Compound; Symmetry; Case; Functional; Remark; Result
Sr₂Bi₂O₇; Imma, No. 74; O self-interstitial (Oᵢ); r²SCAN with HSE06 band edges; -; "transition level above valence band (+2/+1) 0.29 eV; transition level below conduction band (+2/+1) 1.38 eV; transition level above valence band (+1/0) 1.03 eV; transition level below conduction band (+1/0) 0.64 eV"
ordered MgTe₀.₅Se₀.₅; P3m1, No. 156; Gd substitutional on Mg (GdMg), position 1a, x/a = 0, y/b = 0, z/c = 0; HSE06; "further charges may be stable; 4f levels left out"; "transition level above valence band (+1/0) 2.60 eV; transition level below conduction band (+1/0) 0.06 eV"
AgMg2GaTe4; I-42m; Ni on Mg's site; DD-RSH-CAM; -; "transition level above valence band (0/-1) 2.44 eV; transition level below conduction band (0/-1) 0.23 eV"
beta-Si₃N₄; -; B substitutional on N (BN), on the 2c lattice site with fractional coordinates 1/3, 2/3, 0.25; HSE06; -; "transition level above valence band (+2/+1) 0.23 eV; transition level below conduction band (+2/+1) 5.54 eV; transition level above valence band (+1/0) 0.82 eV; transition level below conduction band (+1/0) 4.95 eV; transition level above valence band (0/-1) 3.73 eV; transition level below conduction band (0/-1) 2.04 eV"
Ca6Bi2AsP; P21/c; C on Bi's site; r²SCAN+rVV10 with HSE06 band edges; -; "transition level above valence band (+3/+2) 0.02 eV; transition level below conduction band (+3/+2) 1.35 eV; transition level above valence band (0/-1) 0.78 eV; transition level below conduction band (0/-1) 0.59 eV"
Ag2CdSnSe2S2; Fmm2; In on Cd's site; r²SCAN+rVV10 with HSE06 band edges; -; "transition level above valence band (+1/0) 0.89 eV; transition level below conduction band (+1/0) 0.02 eV"
ordered Cd₀.₅Zn₀.₅Se; P4̄m2, No. 115; H interstitial defect (Hᵢ); HSE06; -; "transition level above valence band (+1/-1) 1.64 eV; transition level below conduction band (+1/-1) 0.20 eV"
Hf3ZrO8; P1; Zr vacancy; r²SCAN with HSE06 band edges; -; "transition level above valence band (-2/-3) 1.73 eV; transition level below conduction band (-2/-3) 4.05 eV; transition level above valence band (-3/-4) 1.86 eV; transition level below conduction band (-3/-4) 3.92 eV"
Cu₂MgSiSeS₃; Cm, No. 8; Al substitutional on Mg (AlMg); DD-RSH-CAM; -; "transition level above valence band (+1/0) 2.68 eV; transition level below conduction band (+1/0) 0.69 eV; transition level above valence band (0/-1) 3.04 eV; transition level below conduction band (0/-1) 0.33 eV"
Bi2O2Se; C2/c; interstitial O; r²SCAN+rVV10 with HSE06 band edges; -; "transition level above valence band (+2/0) 0.62 eV; transition level below conduction band (+2/0) 0.99 eV; transition level above valence band (0/-2) 1.14 eV; transition level below conduction band (0/-2) 0.47 eV"
chalcopyrite ZnSiP₂; -; P-on-Zn antisite (PZn); DD-RSH-CAM; -; "transition level above valence band (+3/+2) 0.22 eV; transition level below conduction band (+3/+2) 1.81 eV; transition level above valence band (+2/+1) 0.58 eV; transition level below conduction band (+2/+1) 1.45 eV; transition level above valence band (+1/0) 1.39 eV; transition level below conduction band (+1/0) 0.64 eV"
ZrSiO₄; I4₁/amd, No. 141; H interstitial defect (Hᵢ); HSE06; -; "transition level above valence band (+1/-1) 4.72 eV; transition level below conduction band (+1/-1) 1.73 eV"
CaTe₂; Pa3̄, No. 205; Te vacancy defect (VTe); HSE06; -; "transition level above valence band (+2/0) 0.25 eV; transition level below conduction band (+2/0) 2.34 eV"
AlN; -; O substitutional on N (ON); HSE06; -; "transition level above valence band (+1/-1) 5.14 eV; transition level below conduction band (+1/-1) 0.46 eV"
amorphous Al₂MgO₄; -; Hf substitutional on Al (HfAl), averaged over sites; r2SCAN; "the same calculation in HSE06 failed its lab check; a learned potential made the glass"; "transition level above valence band (+1/0) 4.01 eV; transition level above valence band (0/-1) 4.05 eV; transition level above valence band (+1/-1) 4.03 eV"
hexagonal La₂O₃; P3̄m1, No. 164; Y substitutional on La (YLa); PBE0; -; transition level above valence band (+1/0) 0.80 eV
RbAuSe; Cmcm, No. 63; H interstitial defect (Hᵢ); DD-RSH-CAM; further charges may be stable; "transition level above valence band (+1/-1) 1.82 eV; transition level below conduction band (+1/-1) 1.66 eV"
moskvinite KNa₂YSi₆O₁₅; -; F substitutional on O (FO), 16j, frac. coords. 0.19 0.09 0.08; r²SCAN with HSE06 band edges; -; "transition level above valence band (+1/-1) 5.26 eV; transition level below conduction band (+1/-1) 1.45 eV"
La₃InO₆; Cmc2₁, No. 36; Ni substitutional on In (NiIn); HSE06; -; "transition level above valence band (-1/-2) 3.52 eV; transition level below conduction band (-1/-2) 0.76 eV"
stibioclaudetite (SbAsO3); P21/c; O vacancy, site 4e at 0.14 0.21 0.57; HSE06; further charges may be stable; "transition level above valence band (+2/0) 1.69 eV; transition level below conduction band (+2/0) 2.81 eV; transition level above valence band (0/-2) 3.76 eV; transition level below conduction band (0/-2) 0.74 eV"
BaCu2SnS4; P3121; Ho on Cu's site; HSE06; 4f levels left out; "transition level above valence band (+2/0) 0.99 eV; transition level below conduction band (+2/0) 0.61 eV"
BaZnP2O7; P-1; N on O's site, site 2i at 0.27 0.63 0.09; HSE06; -; "transition level above valence band (+1/0) 0.61 eV; transition level below conduction band (+1/0) 5.90 eV; transition level above valence band (0/-1) 2.30 eV; transition level below conduction band (0/-1) 4.21 eV"
BiCoSe; P2₁3, No. 198; Sb substitutional on Se (SbSe); r²SCAN with HSE06 band edges; -; "transition level above valence band (0/-1) 0.01 eV; transition level below conduction band (0/-1) 0.82 eV"
InSbSe; Cm, No. 8; Cl substitutional on Se (ClSe), position 2a, x/a = 0.89, y/b = 0, z/c = 0.22; DD-RSH-CAM; -; "transition level above valence band (+1/-1) 1.52 eV; transition level below conduction band (+1/-1) 0.25 eV"
Ca₃Ge₂As₄; P2₁/c, No. 14; Sn substitutional on As (SnAs), Wyckoff 4e, x = 0.49, y = 0.2, z = 0.77; HSE06; -; "transition level above valence band (0/-1) 0.52 eV; transition level below conduction band (0/-1) 0.70 eV"
La(CN2)F; Cmcm; N vacancy; HSE06; -; "transition level above valence band (+1/0) 3.54 eV; transition level below conduction band (+1/0) 0.41 eV"
chalcopyrite Ga2AsP; I-42d; C on As's site; HSE06; -; "transition level above valence band (0/-1) 0.04 eV; transition level below conduction band (0/-1) 2.02 eV"
chalcopyrite ZnSiSb₂; -; C substitutional on Sb (CSb); HSE06; -; "transition level above valence band (0/-1) 0.01 eV; transition level below conduction band (0/-1) 1.16 eV"
K₂TeO₃; P3̄, No. 147; N substitutional on O (NO); r²SCAN with HSE06 band edges; -; "transition level above valence band (0/-1) 2.58 eV; transition level below conduction band (0/-1) 2.18 eV"
Ca4TiN4; P-1; N vacancy, site 2i at 0.03 0.29 0.89; DD-RSH-CAM; further charges may be stable; "transition level above valence band (+3/+1) 1.10 eV; transition level below conduction band (+3/+1) 1.74 eV; transition level above valence band (+1/0) 2.67 eV"
tetragonal LaOF; P4/nmm; N on O's site; HSE06; -; "transition level above valence band (0/-1) 2.19 eV; transition level below conduction band (0/-1) 4.18 eV"
Cu2HgGeTe2Se2; C2; Al on Ge's site; HSE06; -; "transition level above valence band (0/-1) 0.06 eV; transition level below conduction band (0/-1) 0.36 eV"